First-principles data

compound, symmetry, functional, result
Sc3Ni2Si3, Cmcm, r²SCAN, unit-cell volume (32 atoms) 499.5 Å³
PbFeO(BO3), Pnma, revTPSS, unit cell volume 347.2 Å³; number of formula units Z 4
pyrite-type rhodium diselenide, Pa-3, GGA-PBE, volume of the unit cell (Z = 4) 225.0 Å³
Ni3Si, Pm-3m, r²SCAN, cell volume (4 atoms) 41.58 Å³
antifluorite Rb2Se, Fm-3m, CHGNet 0.3.0 (machine-learned potential), unit cell volume 532.3 Å³; number of atoms in the cell 12
BaCaMg4Bi4, P2/m, r2SCAN+rVV10, unit cell volume 318.4 Å³; number of atoms in the cell 10
La2NiS, Cmcm, r²SCAN, volume of the conventional unit cell (16 atoms) 396.6 Å³
LiCaAlF6 (LiCAF), P-31m, GGA-PBE, unit cell volume 233.9 Å³; number of formula units Z 2
PaGeTe, P4/nmm, r²SCAN, unit cell volume 153.4 Å³; number of formula units Z 2
Ti2Ta2GaC3, P63/mmc, r²SCAN, volume of the conventional unit cell (16 atoms) 198.2 Å³
ScCl2 (scandium dichloride), Fm-3m, GGA-PBE, conventional cell volume (Z = 4) 261.0 Å³
CsAuF6 (cesium hexafluoroaurate), R-3m, PBEsol+D3, volume of the conventional unit cell (hexagonal axes) 415.8 Å³; number of formula units Z 3; volume per atom 17.32 Å³
Rb4O8ICl3, Imm2, HSE, conventional cell volume 687.1 Å³; number of formula units Z 2; volume per atom 21.47 Å³
RhPdZnAl, P4mm, SOGGA, unit cell volume (Z = 1) 53.40 Å³
V6CrOs3Ru2, Immm, r2SCAN+rVV10, cell volume V 315.3 Å³; number of formula units Z 2; volume per atom 13.14 Å³
Zr2InN, R3m, HSEsol, "volume of the conventional unit cell (hexagonal axes, Z = 3) 203.4 Å³"
cubic gallium nitride, -, HSE06+D3, volume of the conventional unit cell (8 atoms) 89.04 Å³
Cd3Zn3Se5Te, P3m1, MS-PBEl, unit cell volume 326.4 Å³; number of formula units Z 1
PAt3O4, Fdd2, r2SCAN+rVV10, volume of the unit cell (64 atoms) 1771 Å³
CaAuP, P63/mmc, r2SCAN+rVV10, cell volume 122.9 Å³; number of atoms in the cell 6
Au2InSn2, P21/m, r²SCAN, unit-cell volume 236.2 Å³; number of atoms in the cell 10
tetragonal Ruddlesden-Popper Sr3Hf2O7, I4/mmm, PET-OMat-S (machine-learned potential), conventional cell volume (24 atoms) 358.5 Å³
CdHgSeTe, P3m1, GGA-PBE, cell volume V 133.2 Å³; number of atoms in the cell 4
sillenite Bi12GeO20, -, GGA-PBEsol, unit-cell volume (66 atoms) 1037 Å³
BaLiSi, P63/mmc, AM05, volume of the conventional unit cell 166.0 Å³; number of atoms in the cell 6
Ni2As, P4/nmm, r²SCAN, unit cell volume 74.17 Å³; number of formula units Z 2; volume per atom 12.36 Å³
Pd2CuSn4, C2/m, optPBE-vdW, conventional cell volume 306.2 Å³; number of atoms in the cell 14
LiGeN, R3m, HSE06+D3, volume of the unit cell (hexagonal axes) 104.0 Å³; number of atoms in the cell 9
NaAg3SnSe4, P-43m, SCAN, cell volume V (Z = 1) 263.7 Å³
WMoS4, Pmmn, GFN1-xTB (tight binding), unit cell volume 207.9 Å³; number of formula units Z 2
AgBeAs, P63/mmc, PET-MAD-S 1.6 (machine-learned potential), cell volume V 103.0 Å³; number of atoms in the cell 6
CaPtGeSi2, I4mm, optB88-vdW, volume of the conventional unit cell 188.4 Å³; number of formula units Z 2